| Crystal | Case | Method | ΔM_tot of the cell on adding one He atom [Bohr magnetons] |
|---|---|---|---|
| β-NaFeO2-type MgSnN2 | helium interstitial defect | r2SCAN | 0.00 |